Calculated properties

[r²SCAN-L] monoclinic MgCd₂S₂Te (Cm): unit cell volume (12 atoms) = 331.1 Å³